DFT results

Crystal  Symmetry  Case  Functional  Result
TlNpS2Cl  P21/m  -  r2SCAN+rVV10  sizes of spin moments (with spin-orbit coupling, Np) 2.72 μB
Cd<sub>3</sub>Mg<sub>2</sub>Se<sub>5</sub>  #119  300 K  r2SCAN+rVV10  frequency below which heat is carried in 100 nm grains (50%) 43 cm-1; frequency below which heat is carried in 100 nm grains (90%) 105 cm-1
La<sub>18</sub>Ni<sub>12</sub>O<sub>41</sub>  #8  -  r2SCAN+U  bulk modulus 144 GPa
Cl<sub>6</sub>CoPdRb<sub>2</sub>  #166  -  HSE06  sizes of the largest moments within atomic spheres (Co) 2.59 μB; sizes of the largest moments within atomic spheres (Pd) 1.25 μB